DFT results

Ti2AlB2 in Cmmm was studied in PBEsol, quasi-harmonic to first order, at constant pressure, where its constant-pressure heat capacity at 300 K calculated with PBEsol equals 92.5 J/(mol K).